Simulation summary

[DFT-HSE06] scandium lead hafnium oxide (Sc2PbHfO6) (R3, #146) (remark: without LO-TO splitting): maximum zone-center phonon frequency (no LO-TO splitting) = 674 cm^-1
[DFT-HSE06] lead titanium oxide (PbTi2O5) (Pbam, #55): calculated energy gap = 2.96 eV
[DFT-r2SCAN] ZrTaV2Ge2 (P4mm): V–Ge nearest-neighbor distance = 2.57 angstrom, Ta–Ge nearest-neighbor distance = 2.69 angstrom, Zr–Ge nearest-neighbor distance = 2.71 angstrom
[PBEsol+DMFT] MnPd3Ni4 intermetallic (I4/mmm, #139): largest persistent d-electron local moment in the paramagnet = 3.807 Bohr magnetons, maximum short-time (τ = 0) d-shell moment = 3.920 Bohr magnetons
[DFT-HSE06] Ba5BiAsO2 (Cm): calculated E_g^dir = 1.702 eV
[DFT-r2SCAN] strontium europium vanadium oxide (SrEu2V2O8) (R-3m, #166): Eu 5d electron count per atom (filled states) = 0.9, centroid of the occupied Eu 5d PDOS (E_VBM = 0) = -5.84 eV, Eu 4f electron count per atom (filled states) = 6.8, centroid of the occupied Eu 4f PDOS (E_VBM = 0) = -0.13 eV, V 3d electron count per atom (filled states) = 3.0, centroid of the occupied V 3d PDOS (E_VBM = 0) = -6.33 eV
[DFT-r2SCAN] vanadium selenide (V2Se3) (P2_1/m, #11), (10-1) face, top layer Se, then Se and VSe: shift of the outer Se atoms toward the vacuum, relative to the slab midplane = 0.02 angstrom
[HSE06 with spin–orbit coupling] Mg3(BO3)2 (Pnnm), holes: Seebeck coefficient (1e+18 cm⁻³ doping, 600 K) = 843 μV K⁻¹, Seebeck coefficient (1e+19 cm⁻³ doping, 600 K) = 644 μV K⁻¹, Seebeck coefficient (1e+20 cm⁻³ doping, 600 K) = 446 μV K⁻¹, Seebeck coefficient (1e+21 cm⁻³ doping, 600 K) = 252 μV K⁻¹
[r²SCAN+rVV10] La2Hf2O5Te2 (I4/mmm): exfoliation energy = 25.3 meV/Å², exfoliation energy per atom = 38 meV/atom, single-layer ionisation potential = 5.86 eV, electron affinity (EA) of a single layer = 3.91 eV
[DFT-r2SCAN] Ba8In3 (Pm-3m): V_zz at the Ba nucleus = 8.29 ×10²¹ V/m², Ba-site field-gradient asymmetry parameter = 0.00, magnitude of e²qQ/h at the Ba site = 47.3 MHz, highest nuclear quadrupole resonance frequency of barium = 23.7 MHz, V_zz at the In nucleus = -3.52 ×10²¹ V/m², In-site field-gradient asymmetry parameter = 0.00
[DD-RSH-CAM] NaLiB2N2H10 (P-1), P on N's site, site 2i at 0.11 0.76 0.14: (2+/0) defect level above the top of the valence band = 3.34 eV, (2+/0) defect level below the bottom of the conduction band = 4.84 eV
[DFT-HSE06] Li2Ga2SeS3 (C2): mean interatomic distance between sulfur and its 4 nearest neighbouring atoms = 2.363 angstrom, mean interatomic distance between selenium and its 4 nearest neighbouring atoms = 2.468 angstrom
[r²SCAN with HSE06 band edges] La2AgP2O (C2/m, #12), F-for-O substitution, at the allowed chemical potentials that minimize its formation energy (remark: further charges may be stable): formation energy E_f of the defect with charge 0 for a Fermi level at the top of the valence band = 0.87 eV
[DFT-r2SCAN] zinc chromium tin selenide (ZnCrSnSe4) (Imma, #74): V_zz at the Zn nucleus = 1.64 ×10²¹ V/m², Zn-site field-gradient asymmetry parameter = 0.57, magnitude of e²qQ/h at the Zn site = 4.85 MHz, highest nuclear quadrupole resonance frequency of zinc = 1.38 MHz, V_zz at the Cr nucleus = -0.44 ×10²¹ V/m², Cr-site field-gradient asymmetry parameter = 0.59
[DFT-r2SCAN] LaMgNiIn3 intermetallic (Pmma, #51): unscreened Drude plasma frequency ħω_p = 2.55 eV, minimum Drude plasma frequency over polarization directions = 2.44 eV, lowest plasmon excitation energy = 12.17 eV, plasmonic figure of merit −ε′/ε″ at 633 nm = 0.28, total solar absorptance of an opaque surface = 39 %, daylight transmission at 10 nm thickness = 19 %
[DFT-r2SCAN] Ba2SrSeO6 (Fm-3m, #225): bulk modulus = 117 GPa
[DFT-r2SCAN] ordered Cs0.5Rb1.5MgPb (Pm, #6), calculated at 300 K: upper cut-off frequency enclosing 50% of the integrated spectral thermal conductivity κ(ω) = 22 cm^-1, upper cut-off frequency enclosing 90% of the integrated spectral thermal conductivity κ(ω) = 115 cm^-1
[DFT-r2SCAN] PdPtNi6 intermetallic (P-6m2, #187), periodic 1/1 multilayer: DOS near E_F (about ±0.4 eV) = 1.173 states/eV per atom, spin polarization near the Fermi level = -75.26 %, largest on-site spin moment = 0.851 Bohr magnetons
[DFT-r2SCAN] ZnInGa5 intermetallic (P4/mmm, #123): 450 nm reflectance = 85 %, 550 nm reflectance = 87 %, 633 nm reflectance = 88 %, 650 nm reflectance = 88 %
[PET-OMat-S (machine-learned potential)] HgMn3S2Te2 (R3m, #160) (remark: not the ground state): cell volume per atom = 27.8 Å³/atom
[r²SCAN with HSE06 band edges] ordered Mg0.125Cd0.875O (P3m1, #156), H in an interstitial position, at the allowed chemical potentials that minimize its formation energy: formation energy with the Fermi level at midgap = -0.53 eV
[B3LYP] ThS (Fm-3m): formation energy from the elements = -1.93 eV/atom [experiment: formation enthalpy = -395.4 kJ/mol (298.15 K)]
[WC] tungsten gallium bromide (WGaBr6) (F-43m, #216), with the lattice vectors of WGaCl6: DOS near E_F (about ±0.2 eV) = 0.577 states/eV per atom
[r²SCAN+rVV10] C5H8O4 (C2/c, #15): E_hull = 118 meV/atom, cohesive energy = 4.67 eV/atom, mass density = 1.60 g/cm^3
[r²SCAN with HSE06 band edges] CuAu-ordered Ga0.5Al0.5As (P-4m2, #115), As vacancy, at the allowed chemical potentials that minimize its formation energy (remark: further charges may be stable): formation energy E_f of the defect with charge +3 for a Fermi level at the top of the valence band = 1.97 eV, formation energy E_f of the defect with charge +2 for a Fermi level at the top of the valence band = 2.12 eV, formation energy E_f of the defect with charge +1 for a Fermi level at the top of the valence band = 2.17 eV, formation energy E_f of the defect with charge 0 for a Fermi level at the top of the valence band = 3.17 eV, formation energy E_f of the defect with charge -1 for a Fermi level at the top of the valence band = 4.31 eV, formation energy E_f of the defect with charge -2 for a Fermi level at the top of the valence band = 5.74 eV
[DFT-r2SCAN] La6RuIr2Pd intermetallic (R3, #146): density of states at the Fermi level with spin-orbit coupling = 0.48 per eV per atom
[r²SCAN+SOC] lutetium carbide (LuC2) (C2/m, #12): DOS near E_F (about ±0.2 eV) = 0.088 states/eV per atom
[DFT-r2SCAN] V3Cu (Cmmm): DOS near E_F (about ±0.2 eV) = 0.888 states/eV per atom, mean Fermi speed = 3.396 10⁵ m/s, orientationally averaged unscreened plasma frequency = 5.258 eV, directionally averaged resistivity–mean free path product = 7.624 10⁻¹⁶ Ω m²
[DFT-r2SCAN] Pd2Au3Sn8 intermetallic (P2/m, #10): Pd–Sn nearest-neighbor distance = 2.68 angstrom, Au–Sn nearest-neighbor distance = 2.74 angstrom
[DFT-PBEsol] Ti3ZnC2 (P63/mmc): cell volume per atom = 12.3 Å³/atom
[DFT-r2SCAN] barium platinum gallium germanide (Ba2Pt6GaGe) (R-3m, #166) (remark: metallic, and in good metals electrons carry most of the heat): Pugh's ductility index (B/G) = 3.96, longitudinal wave velocity = 3.54 km/s, transverse speed of sound = 1.54 km/s, average sound velocity = 1.74 km/s, Debye temp. = 185 K, minimum lattice thermal conductivity κ_min = 0.47 W/mK
[r²SCAN with spin–orbit coupling] barium yttrium copper selenide (BaYCuSe3) (Cmcm, #63), conduction-band electrons: Seebeck coefficient (1e+18 cm⁻³ doping, 900 K) = -576 μV K⁻¹, Seebeck coefficient (1e+19 cm⁻³ doping, 900 K) = -381 μV K⁻¹, Seebeck coefficient (1e+20 cm⁻³ doping, 900 K) = -193 μV K⁻¹, Seebeck coefficient (1e+21 cm⁻³ doping, 900 K) = -60 μV K⁻¹